Calculated properties

PBEsol predicts that intermetallic Gd2Ag2In (space group P4/mbm) has an average volume per atom of 23.6 Å3/atom.
HSE06 predicts that Ti3Ag2 (space group I4/mmm) has an average volume per atom of 17.0 Å3/atom.
r2SCAN shifted to the HSE06 gap gives GdDyCu2O4 (gadolinium dysprosium copper oxide) (space group P-3m1) a n(0) of 2.08, an ε_inf of 4.33, a refractive index at 589 nm of 2.17, a Δn(λ → ∞) of 0.140, a birefringence Δn at 589 nm of 0.180 and an Abbe no. of 16.
r²SCAN predicts that a (010)-oriented wurtz-stannite AgCd2GaS4 surface (outermost layer S, subsurface Ag, from the bulk band edges) has a surface EA of 4.79 eV.
HSE06 predicts that RbLi2ScP2 (rubidium lithium scandium phosphide) (space group P-3m1) has an average volume per atom of 20.7 Å3/atom.
PBEsol predicts that ZrGeTe (space group P4/nmm) has an average surface energy γ_avg of the Wulff particle of 0.57 J/m^2, a Wulff area fraction of the main facet family of 63 %, an equilibrium morphology flatness of 3.742, a crystal elongation from the Wulff construction of 1, an equilibrium morphology sphericity of 0.70 and a ΔE_f (5 nm particle) of -0.746 eV/atom.
r²SCAN gives YbCd2 (space group P63/mmc) a root-mean-square displacement of Yb along one axis at 0 K of 0.039 angstrom and a root-mean-square displacement of Cd along one axis at 0 K of 0.044 angstrom.
r²SCAN gives the neutral point defect V_N in Sc4HfN5 (scandium hafnium nitride) (space group Immm) (Wyckoff 4j, x = 0.5, y = 0, z = 0.3, nitrogen-rich growth) a formation energy of the unrelaxed defect of 4.89 eV and a net moment change of 0.0 μB.
r2SCAN with spin–orbit coupling predicts that C18H13N5 (space group P-1) has a spin-splitting energy ΔE (VB) of 0.00 meV, a linear-in-k valence-band spin-splitting parameter of 0.00 eV Å, a conduction-band spin splitting Δ_c of 0.00 meV and a spin-splitting parameter α of the conduction band of 0.00 eV Å.
r²SCAN predicts that the neutral point defect V_F in SrAl2(PO4)2F2 (space group P212121) (4a site (0.21, 0.26, 0.46), F-rich conditions) has a formation energy of the unrelaxed defect of 7.09 eV and a net moment change of 1 μB.
r2SCAN+rVV10 gives AlInP2(100) [zincblende (110)]/K3P(0001), lattice match 2 a separation work of 0.676 J/m^2, a closest atomic contact across the interface of 2.56 angstrom and a dipole-induced potential shift at the interface of 2.42 eV.
r²SCAN gives intermetallic SrPt2Sn2 (space group C2/m) a real part ε_1 of the complex permittivity for 633 nm light of -5.1 and an Im(ε) at 633 nm of 16.